We ran r2SCAN on Cs8Zn3BeTi4O16 in Pm and found that its total spin moment is 0.00 μB per formula unit.

When IrCu$_4$O$_4$ in Fmmm, no. 69 is calculated with r2SCAN, the total spin moment is 0.00 μB per formula unit.

When YLiRb$_2$F$_6$ in Fm$\bar{3}$m, no. 225 is calculated with r2SCAN, the total spin moment is 0.00 μB per formula unit.

When Li$_5$BO$_4$ in Cmcm, no. 63 is calculated with r2SCAN+rVV10, the total spin moment is 0.00 μB per formula unit.

We ran r2SCAN on V$_5$Se$_8$ in C2/m, no. 12 and found that its total spin moment is 9.00 μB per formula unit.

When AlKTe$_2$ in Fdd2, no. 43 is calculated with r2SCAN+rVV10, the total spin moment is 0.00 μB per formula unit.

When Pt$_2$Ni$_7$ in P$\bar{6}$2m, no. 189 is calculated with r2SCAN (remark: another spin order may be lower), the total spin moment is 6.13 μB per formula unit.

We ran r2SCAN on Rh4Zn3Al in P4/mmm and found that its total spin moment is 0.00 μB per formula unit.

We ran PBEsol on Co$_3$Cr in Pmmm, no. 47 (remark: another spin order may be lower) and found that its total spin moment is 1.82 μB per formula unit.

We ran r2SCAN+rVV10 on MgTl$_2$O$_2$Cl$_4$ in C2/m, no. 12 and found that its total spin moment is 0.00 μB per formula unit.

When V$_4$Ba$_{12}$O$_{19}$ in P4/m, no. 83 is calculated with r2SCAN (remark: the magnetic order is undecided), the total spin moment is 4.00 μB per formula unit.

We ran r2SCAN on UPtGa5 in P4/mmm and found that its total spin moment is 0.00 μB per formula unit.

When Sn$_4$RhLi in I4/mcm, no. 140 is calculated with r2SCAN, the total spin moment is 0.00 μB per formula unit.

We ran r2SCAN+U on ScFeZn$_2$O$_5$ in Pmc2$_1$, no. 26 and found that its total spin moment is 0.00 μB per formula unit.

When AlPd$_8$Fe$_2$ in C2/m, no. 12 is calculated with LDA, the total spin moment is 7.84 μB per formula unit.

When strontium yttrium ruthenate in C2/m, no. 12 is calculated with WC (remark: another spin order may be lower), the total spin moment is 3.00 μB per formula unit.